Computed values

AlAu5Pd2 in No. 55 by r2SCAN meta-GGA → field gradient Vzz (Pd) -5.33 ×10²¹ V/m², field gradient's asymmetry (Pd) 0.70, quadrupole coupling size (Pd) 85.1 MHz, highest NQR line (Pd) 23.7 MHz, field gradient Vzz (Al) 2.21 ×10²¹ V/m², field gradient's asymmetry (Al) 0.19
SiTa in No. 71 by r2SCAN meta-GGA → elastic constant (C11) 240 GPa, elastic constant (C12) 108 GPa, elastic constant (C13) 122 GPa, elastic constant (C22) 342 GPa, elastic constant (C23) 140 GPa, elastic constant (C33) 464 GPa
IrPt3Si4Zr2 in No. 115 by r2SCAN meta-GGA → electrons per atom (filled shells, Zr 4d) 3.0, band centre from the Fermi level (filled shells, Zr 4d) -2.73 eV, electrons per atom (filled shells, Ir 5d) 8.0, band centre from the Fermi level (filled shells, Ir 5d) -4.07 eV, electrons per atom (filled shells, Pt 5d) 8.9, band centre from the Fermi level (filled shells, Pt 5d) -5.08 eV
Nb2Ta3W3 in No. 71 by r2SCAN meta-GGA → states at Fermi level with spin-orbit coupling 0.86 per eV per atom, cohesive energy with spin-orbit coupling 7.29 eV/atom
amorphous Ge25Si22Se53 by r2SCAN+rVV10 (remark: a learned potential made the glass) → density 4.01 g/cm³
SrMg2Ir in Cmcm by r2SCAN meta-GGA → nearest neighbours (Mg–Ir) 2.71 Å, nearest neighbours (Sr–Ir) 3.15 Å
Hf2N3Zr2 in No. 12, (110) face, 9.2 Å film by HSE06 hybrid DFT → work function 3.40 eV
ordered Ba0.25Sr0.5Ca0.25Cl2 in No. 47 by r2SCAN+rVV10 shifted to the HSE06 gap → refractive index at long wavelengths 1.71, electronic permittivity 2.91, refractive index at 589 nm 1.73, birefringence at long wavelengths 0.002, birefringence at 589 nm 0.002, Abbe number 49